Calculated properties

At the DFT-r2SCAN level, Co1 Fe1 Pt6 (#139) (remark: another spin order may be lower) shows a total magnetic moment of 7.05 μB/formula unit. At the DFT-r2SCAN level, double perovskite La2MnFeO6 (#14) shows a total magnetic moment of 0.00 μB/formula unit. At the DFT-r2SCAN level, Co4 Fe1 Ni7 (#2) shows a total spin moment of 15.31 μB per formula unit. According to r2SCAN+rVV10, Mg3HgS4 (I-42m) has a total magnetic moment per formula unit of 0.00 μB.